| crystal | space group | method | result |
|---|---|---|---|
| SbAlO3 | R3m | Hartree-Fock | unit cell volume (hexagonal axes) 177.5 Å³; number of formula units Z 3 |
| ZnHg2S3 | Cmc21 | r²SCAN | unit cell volume 566.9 Å³; number of formula units Z 4 |
| AgBS2 | C2/c | PBEsol | unit cell volume (16 atoms) 307.3 Å³ |
| Cd2HgZnTe4 | Amm2 | LDA | unit cell volume 512.1 Å³; number of formula units Z 2 |